Formula	System	Theory	Vertical relaxation of surface tellurium (negative towards the centre of the slab) [Å]
CsCl-type InTe	(210) surface, outermost layer a half layer of Te, subsurface In	r2SCAN+rVV10	0.07